First-principles data

Ba2FeTeO6 (No. 139) | MACE-MPA-0 (machine-learned potential) | unit cell volume (20 atoms): 291.2 Å³
InPO (No. 12) | rev-vdW-DF2 | conventional cell volume (Z = 4): 232.7 Å³ | volume per atom: 19.39 Å³
scheelite-type barium tungsten oxide | PET-OMAD-S (machine-learned potential) | cell volume V: 396.9 Å³ | number of atoms in the cell: 24
InGa2Al3As6 (No. 156) | DFT (r2SCAN) | volume of the unit cell: 284.7 Å³ | number of atoms in the cell: 12